First-principles data

Formula, Symmetry, Functional, Remark, Result
TiGeSi₂O₈, "Immm, no. 71", rigid-ion Morse (force field), -, unit-cell volume (Z = 2) 218.8 Å³
SnAu, "R3̄m, no. 166", PBE, -, volume of the unit cell (hexagonal axes) 144.4 Å³; number of atoms in the cell 6; volume per atom 24.07 Å³
double perovskite TaAlCa₂O₆, -, HSE06, -, unit cell volume (Z = 2) 221.1 Å³; volume per atom 11.06 Å³
GaCuSr, "P6₃/mmc, no. 194", vdW-DF-C09, -, unit cell volume (Z = 2) 137.5 Å³
InTi3N5, P2/m, r2SCAN, -, unit cell volume 1033 Å³; number of atoms in the cell 72
In₃CuAg₁₂, "P4/mmm, no. 123", PBEsol, -, volume of the conventional unit cell (Z = 1) 274.2 Å³; volume per atom 17.14 Å³
Sr2Cu2Ga, R-3m, r2SCAN, -, "unit cell volume (hexagonal axes, Z = 3) 419.7 Å³"
LaIn3, Pm-3m, PET-OMAD-S (machine-learned potential), -, volume of the conventional unit cell 103.9 Å³; number of atoms in the cell 4
In₃AuPd₁₂, "P4/mmm, no. 123", PBEsol, -, unit cell volume (Z = 1) 247.9 Å³
Ru₂ZrSc, "I4/mmm, no. 139", r2SCAN+rVV10, -, unit-cell volume (Z = 2) 132.8 Å³
AuIrTi₄, "P4/mmm, no. 123", SevenNet-0 (machine-learned potential), -, volume of the unit cell (6 atoms) 97.53 Å³; volume per atom 16.25 Å³
Pt5In2Ga, Pbam, PET-OMat-S (machine-learned potential), -, unit-cell volume 266.7 Å³; number of formula units Z 2
Pb₅SnC₂, "I4̄, no. 82", PET-OMat-S (machine-learned potential), -, unit cell volume (Z = 2) 460.3 Å³
SeF4, P21, r2SCAN+D3(BJ), doubtful: it relaxed to a cell whose proportions differ from the given one's by over 8%, unit cell volume 161.9 Å³; number of formula units Z 2; volume per atom 16.19 Å³
SbAlO₃, "R3m, no. 160", MACE-MPA-0 (machine-learned potential), -, "unit cell volume (hexagonal axes, Z = 3) 181.5 Å³"
CuLa₃O₅, "P2₁/m, no. 11", r2SCAN, -, unit cell volume 313.4 Å³; number of formula units Z 2
BeSe₂, "Pa3̄, no. 205", r2SCAN+D3(BJ)-ATM, -, volume of the conventional unit cell (12 atoms) 206.0 Å³; volume per atom 17.17 Å³
Ge₄P₅N₃, "R3, no. 146", OFR2, -, "cell volume (hexagonal axes, 36 atoms) 504.8 Å³"
TlNa₃SiO₄, "P1̄, no. 2", r2SCAN, -, unit-cell volume (18 atoms) 257.4 Å³
Ni₂Nd₅Sb, "I4/mcm, no. 140", r2SCAN, -, conventional cell volume (Z = 4) 854.7 Å³
CoIr₄, "R3̄m, no. 166", PBEsol, -, "volume of the conventional unit cell (hexagonal axes, 15 atoms) 201.6 Å³; volume per atom 13.44 Å³"
V2IrTe6, C2/m, SevenNet-l3i5 (machine-learned potential), -, unit-cell volume (18 atoms) 464.0 Å³
MgSc2Se2S2, C2, r2SCAN, -, cell volume (14 atoms) 389.4 Å³
Ni4SiHf3, Pm, r2SCAN, -, volume of the conventional unit cell 118.6 Å³; number of atoms in the cell 8
ordered Hf₀.₅Ti₀.₅O₂, "P2₁/m, no. 11", PBEsol, -, unit cell volume (12 atoms) 126.3 Å³
Zr2Se3S3, Pm, r2SCAN+rVV10, -, unit-cell volume 179.3 Å³; number of formula units Z 1
SrCaMo2O8, I-4m2, r2SCAN, -, unit cell volume 380.4 Å³; number of formula units Z 2; volume per atom 15.85 Å³
Nb₂ZrSiC₄, "P3m1, no. 156", MACE-MPA-0 (machine-learned potential), -, volume of the unit cell (8 atoms) 109.8 Å³
Sr₄O₃, "P4̄3m, no. 215", PBEsol, -, cell volume (Z = 1) 181.1 Å³
In₈PdAu, "C222, no. 21", PBE, -, unit cell volume 502.2 Å³; number of atoms in the cell 20
Sc₂SrTe₄, "Pnma, no. 62", r2SCAN, -, volume of the unit cell 872.5 Å³; number of atoms in the cell 28; volume per atom 31.16 Å³
PbCl₂, "P4₂/mnm, no. 136", LDA, -, unit cell volume 186.1 Å³; number of formula units Z 2